CuGaS2 in Cc was studied in r²SCAN, where its lowest optical phonon frequency at Γ (imaginary shown as negative) equals 76.15 cm⁻¹, its mean linear thermal expansivity at room temperature equals 8.881 ×10⁻⁶ K⁻¹, its Grüneisen constant γ at room temperature equals 1.139, its C_p at room temperature equals 90.32 J/(mol K) and its entropy at 298.15 K equals 116.96 J/(mol K). When CuGaS2 (I-42d) is measured, the linear thermal expansion coefficient is 7.7 10⁻⁶/K and the heat capacity is 89.2 J/(mol K) (single crystal).
Within PBEsol+DMFT, infinite-layer SrCuO2 is found to have a Sommerfeld coefficient γ of 2.796 mJ/(mol K²).
Within r²SCAN, ZrSn3O8 in Immm, orthorhombic is found to have a mean linear thermal expansivity at room temperature of 3.135 ×10⁻⁶ K⁻¹, a Grüneisen constant γ at room temperature of 0.766, a C_p at room temperature of 225.0 J/(mol K) and an entropy at 298.15 K of 213.0 J/(mol K).
Within GGA-PBEsol, W3Ru in Pm-3n, cubic is found to have a lowest optical phonon frequency at Γ (imaginary shown as negative) of 69.63 cm⁻¹, a mean linear thermal expansivity at room temperature of 5.918 ×10⁻⁶ K⁻¹, a Grüneisen constant γ at room temperature of 2.176, a C_p at room temperature of 99.36 J/(mol K) and an entropy at 298.15 K of 149.48 J/(mol K).
BaRuN in P4_2/mmc, tetragonal was studied in PBEsol+DMFT, where its Sommerfeld coefficient γ equals 9.921 mJ/(mol K²).
Within PBEsol+DMFT, TaTiCo6 in Pmm2, orthorhombic (-2% biaxial strain in the (001) plane) is found to have a Sommerfeld coefficient γ of 39.776 mJ/(mol K²).
Y5Cu in P4/mmm, tetragonal was studied in r²SCAN, where its distance to the convex hull equals 59 meV/atom, its cohesive energy equals 4.10 eV per atom, its DOS at E_F equals 1.09 per eV per atom, its Sommerfeld constant without mass enhancement equals 15.36 mJ/(mol K²) and its volumetric mass density equals 4.80 g/cc.
Within r²SCAN, Y2Fe2Rh3B4 in Fmmm, orthorhombic is found to have a distance to the convex hull of 74 meV/atom, a cohesive energy of 5.91 eV per atom, a DOS at E_F of 0.37 per eV per atom, a Sommerfeld constant without mass enhancement of 9.7 mJ/(mol K²) and a volumetric mass density of 7.33 g/cc.
Within r²SCAN, Ca2MgS3 in P-3m1 is found to have a phonon entropy S_ph(50 K) of 7.2 J/(mol K), a phonon entropy S_ph(100 K) of 39.6 J/(mol K), a phonon entropy S_ph(200 K) of 111.0 J/(mol K), a phonon entropy S_ph(298 K) of 163.2 J/(mol K), a phonon entropy S_ph(600 K) of 262.8 J/(mol K) and a phonon entropy S_ph(1000 K) of 338.4 J/(mol K).
TiRu3Be8 in P3m1 was studied in r²SCAN, where its distance to the convex hull equals 43 meV/atom, its cohesive energy equals 4.96 eV per atom, its DOS at E_F equals 0.39 per eV per atom, its Sommerfeld constant without mass enhancement equals 11.2 mJ/(mol K²) and its volumetric mass density equals 6.06 g/cc.
BaIn2P2 in P2_1/m, monoclinic was studied in r²SCAN+rVV10, where its constant-volume heat capacity at 50 K equals 46.0 J/(mol K), its constant-volume heat capacity at 100 K equals 81.5 J/(mol K), its constant-volume heat capacity at 200 K equals 109.5 J/(mol K), its constant-volume heat capacity at 298 K equals 117.0 J/(mol K), its constant-volume heat capacity at 600 K equals 123.0 J/(mol K) and its constant-volume heat capacity at 1000 K equals 124.0 J/(mol K).
LaIn2 in Fd-3m, cubic was studied in r²SCAN, where its distance to the convex hull equals 42 meV/atom, its cohesive energy equals 3.54 eV per atom, its DOS at E_F equals 0.66 per eV per atom, its Sommerfeld constant without mass enhancement equals 4.65 mJ/(mol K²) and its volumetric mass density equals 7.48 g/cc.
olivine-type sodium fluoroberyllate (Na2BeF4) was studied in r²SCAN, where its constant-volume heat capacity at 50 K equals 23.8 J/(mol K), its constant-volume heat capacity at 100 K equals 67.2 J/(mol K), its constant-volume heat capacity at 200 K equals 115.5 J/(mol K), its constant-volume heat capacity at 298 K equals 137.9 J/(mol K), its constant-volume heat capacity at 600 K equals 162.4 J/(mol K) and its constant-volume heat capacity at 1000 K equals 170.1 J/(mol K).
Within r²SCAN, Ta5Nb4Sn2 in P-1, triclinic is found to have a distance to the convex hull of 129 meV/atom, a cohesive energy of 6.57 eV per atom, a DOS at E_F of 0.81 per eV per atom, a Sommerfeld constant without mass enhancement of 20.9 mJ/(mol K²), a volumetric mass density of 12.18 g/cc and a formation energy E_f calculated with spin–orbit coupling (SOC) of -0.023 eV per atom.
Within r²SCAN, Ba2ReO3N in Cmcm, orthorhombic is found to have a distance to the convex hull of 0.0 meV/atom, a cohesive energy of 5.73 eV per atom, a DOS at E_F of 0.32 per eV per atom, a Sommerfeld constant without mass enhancement of 5.25 mJ/(mol K²), a volumetric mass density of 8.07 g/cc and a formation energy E_f calculated with spin–orbit coupling (SOC) of -2.163 eV per atom.
Within GGA-PBEsol, HfB in Cmcm is found to have a lowest optical phonon frequency at Γ (imaginary shown as negative) of 166.9 cm⁻¹, a mean linear thermal expansivity at room temperature of 5.723 ×10⁻⁶ K⁻¹, a Grüneisen constant γ at room temperature of 1.349, a C_p at room temperature of 40.14 J/(mol K) and an entropy at 298.15 K of 44.06 J/(mol K).
Within PBEsol+DMFT, MgAu2CoC in P4/mmm, tetragonal (on the lattice of MgRh2CoC) is found to have a Sommerfeld coefficient γ of 12.550 mJ/(mol K²).
Within r²SCAN, ScCo3B in Pm-3m, cubic is found to have a distance to the convex hull of 97 meV/atom, a cohesive energy of 5.15 eV per atom, a DOS at E_F of 0.31 per eV per atom, a Sommerfeld constant without mass enhancement of 3.65 mJ/(mol K²) and a volumetric mass density of 6.77 g/cc.
U2O(PO4)2 (diuranium oxide phosphate) in Cmce, orthorhombic was studied in r²SCAN+U, where its constant-volume heat capacity at 50 K equals 51 J/(mol K), its constant-volume heat capacity at 100 K equals 114 J/(mol K), its constant-volume heat capacity at 200 K equals 185 J/(mol K), its constant-volume heat capacity at 298 K equals 226 J/(mol K), its constant-volume heat capacity at 600 K equals 286 J/(mol K) and its constant-volume heat capacity at 1000 K equals 308 J/(mol K).
Ru2Co3Rh in Pmm2, orthorhombic was studied in PBEsol+DMFT, where its Sommerfeld coefficient γ equals 48.180 mJ/(mol K²).
NbWMoCo5 in Amm2, orthorhombic was studied in PBEsol+DMFT, where its Sommerfeld coefficient γ equals 34.792 mJ/(mol K²).
Within r²SCAN, Ti5NiSn2 in Pm, monoclinic is found to have a distance to the convex hull of 96 meV/atom, a cohesive energy of 4.64 eV per atom, a DOS at E_F of 0.49 per eV per atom, a Sommerfeld constant without mass enhancement of 9.28 mJ/(mol K²), a volumetric mass density of 6.46 g/cc and a formation energy E_f calculated with spin–orbit coupling (SOC) of -0.312 eV per atom.
Ta4GeC2 in Cmcm, orthorhombic was studied in r²SCAN, where its distance to the convex hull equals 61 meV/atom, its cohesive energy equals 7.83 eV per atom, its DOS at E_F equals 0.34 per eV per atom, its Sommerfeld constant without mass enhancement equals 5.67 mJ/(mol K²), its volumetric mass density equals 14.2 g/cc and its formation energy E_f calculated with spin–orbit coupling (SOC) equals -0.555 eV per atom.
RbMnPu2Se4 in Cmcm, orthorhombic was studied in r²SCAN+rVV10, where its distance to the convex hull equals 37 meV/atom, its cohesive energy equals 4.44 eV per atom, its DOS at E_F equals 0.70 per eV per atom, its Sommerfeld constant without mass enhancement equals 13.20 mJ/(mol K²), its volumetric mass density equals 6.92 g/cc and its formation energy E_f calculated with spin–orbit coupling (SOC) equals -1.589 eV per atom.